{"compound": "TaNiSe3", "space_group": "P21/m", "method": "r2SCAN+rVV10", "reflectivity at 450 nm [%]": 33, "reflectivity at 550 nm [%]": 37, "reflectivity at 633 nm [%]": 41, "reflectivity at 650 nm [%]": 41}